Calculated properties

r2SCAN, harmonic, at constant volume gives Na2Si2O5 in P21, no. 4 a CV(298 K) from r2SCAN harmonic phonons of 153.0 J/(mol K). When Na2Si2O5 (SOL-A) is measured, the heat capacity is 37.404 cal/(mol K) (298 K). r2SCAN, harmonic, at constant volume predicts that BaMg2Sb2 in P-3m1 has a CV(298 K) from r2SCAN harmonic phonons of 119.0 J/(mol K). r2SCAN+rVV10, harmonic, at constant volume gives SnP3 in R-3m (element: Sn) a CV(298 K) from r2SCAN harmonic phonons of 88.0 J/(mol K). r2SCAN, harmonic, at constant volume predicts that ZnBeSi2N4 in Pc has a CV(298 K) from r2SCAN harmonic phonons of 114.4 J/(mol K).